DFT results

Crystal, Symmetry, System, Functional, Remark, Result
V4Cr3Pt, P4/mmm, -, r²SCAN, -, nearest neighbours (V–Cr) 2.54 Å; nearest neighbours (V–Pt) 2.62 Å
orthorhombic zinc tin nitride (ZnSnN2), Pmc2_1, -, DD-r2SCANH with spin-orbit coupling, -, calculated band gap 1.32 eV
orthorhombic silyl chloride (SiH3Cl), Cmc2_1, external pressure of 1 GPa, rev-vdW-DF2, doubtful, hole mass (harmonic mean over directions) 1.308 m_e
orthorhombic UO2At, Cmcm, -, r2SCAN+rVV10, -, largest spin moment within a sphere 0.88 μB